GeMnO4Zn (Pnma) by r2SCAN+U → orientation-averaged linear expansion coefficient α(300 K) 10.3 ×10⁻⁶ K⁻¹, mean α_L (300–1000 K) 11.5 ×10⁻⁶ K⁻¹, full-QHA average linear expansion coefficient α at 300 K 10.8 ×10⁻⁶ K⁻¹, Grüneisen parameter γ at 300 K 1.38, (∂P/∂T)_V at 300 K 3.8 MPa/K, zero-point lattice expansion ΔV/V 0.73 % of volume
interface between Ta2AlC and AlGaN2(10-10) by r2SCAN → interfacial energy -0.09 J/m2
PdCuAu2 intermetallic (P4/mmm) by r2SCAN → real part of the relative permittivity at 633 nm -7.8, dielectric loss factor ε″ at 633 nm wavelength 16
AuBaGe2Si (I4mm) by PBEsol → ab-plane electron-phonon resistivity at 300 K 12.80 uOhm cm, c-axis electron-phonon resistivity at 300 K 58.97 uOhm cm, e-ph coupling constant 0.367, mean free path l_e of conduction electrons at 300 K 11.07 nm
MgCuSn (F-43m) by r2SCAN → ω_p 7.1 eV, root-mean-square Fermi velocity 1.08 ×10⁶ m/s, N(E_F) for both spins 0.33 per eV per atom, Eliashberg coupling constant λ 0.28, electron–phonon transport coupling constant λ_tr 0.26, phonon energy at which the cumulative transport electron-phonon coupling reaches half its total 17 meV
La4Ni3RuSi4 (P-4m2) by r2SCAN → Fermi-level DOS projected onto La 5d orbitals (per eV per La atom) 0.59, Fermi-level DOS projected onto La 4f orbitals (per eV per La atom) 0.059, Fermi-level DOS projected onto Ni 3d orbitals (per eV per Ni atom) 0.64, Fermi-level DOS projected onto Ru 4d orbitals (per eV per Ru atom) 0.61, Fermi-level DOS projected onto Si 3p orbitals (per eV per Si atom) 0.37
C8H7Br2NO (P21/c) by r2SCAN+rVV10 → theoretical lowest direct bandgap 2.23 eV
Ti2Pd2Au intermetallic (Cmcm) by r2SCAN → volume 15.9 Å^3/atom
Co2O3Te (C2/c) by HSE06 → theoretical VBM–CBM gap 1.17 eV
Ca2PdCu3As4 (calcium palladium copper arsenide) (P-4m2) by r2SCAN → electric field gradient V_zz at Ca 0.37 ×10²¹ V/m², η of the EFG at Ca 0.83, magnitude of e²qQ/h at the Ca site 0.365 MHz, maximum calcium nuclear quadrupole resonance (NQR) frequency 0.073 MHz
AlInSeTe3Zn (P1) by r2SCAN+rVV10 → bulk modulus B 36 GPa
Sc2ZrIn intermetallic (I-4m2) by PBEsol → DOS near E_F (about ±0.2 eV) 1.300 states/eV per atom, mean Fermi velocity ⟨v_F⟩ 1.802 10⁵ m/s
Ba3ZnIrO6 (barium zinc iridium oxide) (C2/c) by r2SCAN → mean on-site force constant Φ_ii of Ba 106 N/m, mean on-site force constant Φ_ii of Zn 108 N/m, mean on-site force constant Φ_ii of Ir 575 N/m, mean on-site force constant Φ_ii of O 139 N/m
Sr2CdGe2OS6 (P-421m) by HSEsol → volume 23.5 Å^3/atom
LaRh2Al2 intermetallic (I4/mmm) by r2SCAN → absorptive part of the interband relative permittivity at 3 eV 12, absorptive part of the interband relative permittivity at 5 eV 5.7
Au2ZnSiS4 (Pmn21) by HSE06 → first-shell S bond distance (max.) 2.551 Å